Simulation summary

Within r2SCAN, Dion–Jacobson KSr2Nb3O10 is found to have an integrated intensity of the strongest infrared band of 2830 km/mol per formula unit, a ΣI_IR/V (all modes) of 100.70 km/mol per Å³, a fraction of the total IR intensity in the strongest line of 12 % and a highest Γ-point phonon frequency without LO–TO splitting of 945 cm-1.